Task: estimate the r2SCAN meta-GGA result for InCrHf2 [No. 123].
Answer: states at Fermi level with spin-orbit coupling 0.52 per eV per atom

Task: estimate the r2SCAN meta-GGA result for La2NCl2F [No. 72].
Answer: mean Bader basin volume (La) 20.0 Å³, mean Bader basin volume (N) 14.2 Å³, mean Bader basin volume (Cl) 27.7 Å³ and mean Bader basin volume (F) 12.7 Å³